DFT results

| compound | space group | functional | calculated minimum direct energy gap [eV] |
|---|---|---|---|
| Ca₃Mg₂Cu₂As₄ | P3̄m1 | LAK | 1.299 |